First-principles data

| compound | symmetry | method | result |
|---|---|---|---|
| LaCuH4 | P21/m | DFT-r2SCAN | resistivity times mean free path along worst axis 269 ×10⁻¹⁶ Ω m² |
| AgCa$_{4}$InN$_{2}$ | Amm2, orthorhombic | DFT-r2SCAN | resistivity times mean free path along worst axis 254 ×10⁻¹⁶ Ω m² |
| AuGa$_{3}$Ge$_{4}$Sr$_{2}$ | P$\bar{4}$m2, tetragonal | DFT-r2SCAN | resistivity times mean free path along worst axis 99.3 ×10⁻¹⁶ Ω m² |
| AlCScTi$_{2}$ | P4/mmm, tetragonal | DFT-r2SCAN | resistivity times mean free path along worst axis 15.1 ×10⁻¹⁶ Ω m² |
| Ga$_{2}$MoRu$_{3}$ | P4/mmm, tetragonal | DFT-r2SCAN | resistivity times mean free path along worst axis 20.8 ×10⁻¹⁶ Ω m² |
| low-temperature phase MnBi | P63/mmc | DFT-r2SCAN | resistivity times mean free path along worst axis 17.2 ×10⁻¹⁶ Ω m²; spin polarisation of current 83 % |
| Cd$_{3}$InLa$_{4}$ | R$\bar{3}$m, rhombohedral | DFT-r2SCAN | resistivity times mean free path along worst axis 21.2 ×10⁻¹⁶ Ω m²; spin polarisation of current -14 % |
| Y6CTe3Se2 | C2/m | r2SCAN+rVV10 | resistivity times mean free path along worst axis 42.4 ×10⁻¹⁶ Ω m² |
| B$_{3}$CaPt$_{6}$ | Cm, monoclinic | DFT-r2SCAN | resistivity times mean free path along worst axis 32.3 ×10⁻¹⁶ Ω m² |
| ScTi2B6 | P6/mmm | DFT-r2SCAN | resistivity times mean free path along worst axis 15.1 ×10⁻¹⁶ Ω m² |
| Cu$_{3}$ScZr$_{2}$ | P4/mmm, tetragonal | DFT-r2SCAN | resistivity times mean free path along worst axis 16.7 ×10⁻¹⁶ Ω m² |
| GaZn$_{2}$Zr$_{3}$ | Cmmm, orthorhombic | DFT-r2SCAN | resistivity times mean free path along worst axis 22.1 ×10⁻¹⁶ Ω m² |
| CuTa$_{5}$ | Cmmm, orthorhombic | DFT-r2SCAN | resistivity times mean free path along worst axis 10.5 ×10⁻¹⁶ Ω m² |
| Al$_{7}$Ta$_{8}$ | P4$_{2}$/mnm, tetragonal | DFT-r2SCAN | resistivity times mean free path along worst axis 27.3 ×10⁻¹⁶ Ω m² |
| Al$_{5}$BaSc$_{4}$ | P4/mmm, tetragonal | DFT-r2SCAN | resistivity times mean free path along worst axis 63.2 ×10⁻¹⁶ Ω m² |
| Fe$_{5}$IrNi$_{6}$ | Immm, orthorhombic | DFT-r2SCAN | resistivity times mean free path along worst axis 11.2 ×10⁻¹⁶ Ω m²; spin polarisation of current 49 % |